First-principles data

[r2SCAN] Ca6Ge2NF in Fm-3m, No. 225: unit cell volume (40 atoms) = 869.6 Å³
[r2SCAN] CoNi3Si4 in Pm, No. 6: unit cell volume = 94.32 Å³, number of atoms in the cell = 8
[optB88-vdW] LiH in P63/mmc: unit cell volume (Z = 2) = 38.56 Å³
[PBEsol] Ni2Mo2Si3Ge in P4mm: unit cell volume = 102.4 Å³, number of atoms in the cell = 8
[r2SCAN+rVV10] K3GaS3 in P2_1/c, No. 14: unit cell volume = 758.0 Å³, number of atoms in the cell = 28
[SevenNet-0 (machine-learned potential)] GeSiO4 in Cmmm, No. 65: unit cell volume = 106.4 Å³, number of atoms in the cell = 12, volume per atom = 8.865 Å³
[r2SCAN] ThRhGe in P-6m2, No. 187: unit cell volume (3 atoms) = 63.12 Å³
[rev-vdW-DF2] ZrNiAl in P6_3/mmc, No. 194: unit cell volume (6 atoms) = 94.85 Å³, volume per atom = 15.81 Å³
[SOGGA] In3AlAs4 in R3m, No. 160: unit cell volume (hexagonal axes, 24 atoms) = 637.5 Å³
[r2SCAN] CdHg3ZnS5 in R3m, No. 160: unit cell volume (hexagonal axes) = 736.5 Å³, number of atoms in the cell = 30, volume per atom = 24.55 Å³
[r2SCAN+U] SrFe2O4 in R32, No. 155: unit cell volume (hexagonal axes, Z = 3) = 430.3 Å³
[RPBE] TaMo2N3 in R32, No. 155: unit cell volume (hexagonal axes) = 189.8 Å³, number of atoms in the cell = 18
[PW91] PbPdS2 in Imma: unit cell volume = 368.2 Å³, number of formula units Z = 4
[HSEsol] BaPb26Se27 in Fm-3m, No. 225: unit cell volume (Z = 4) = 6171 Å³, volume per atom = 28.57 Å³
[PBEsol+D3] LaAlS3 in R-3c, No. 167: unit cell volume (hexagonal axes, 30 atoms) = 600.9 Å³
[PBEsol] CaTaNbRu3 in I4/mmm, No. 139: unit cell volume (24 atoms) = 403.2 Å³
[PBE] Au4Cu2Pd3Sb3 in P3m1, No. 156: unit cell volume (12 atoms) = 252.6 Å³, volume per atom = 21.05 Å³
[r2SCAN+rVV10] lithium yttrium bromide in C2/m, No. 12: unit cell volume = 512.4 Å³, number of formula units Z = 2
[PBEsol] Pb2AsVO6 in Pmm2, No. 25: unit cell volume (Z = 1) = 136.9 Å³
[r2SCAN+rVV10] α-ditantalum carbide in P-3m1, No. 164: unit cell volume (3 atoms) = 41.13 Å³
[AM05] In6Ga2P6AsSb in Cm, No. 8: unit cell volume = 830.1 Å³, number of formula units Z = 2
[r2SCAN] ZnGaAlO4 in Imma: unit cell volume = 276.4 Å³, number of atoms in the cell = 28, volume per atom = 9.870 Å³
[LDA] Ge5SnS5Se in P3m1, No. 156: unit cell volume = 239.8 Å³, number of atoms in the cell = 12
[PBEsol] Co4V2Si3Ge in Amm2 (remark: doubtful): unit cell volume = 247.4 Å³, number of atoms in the cell = 20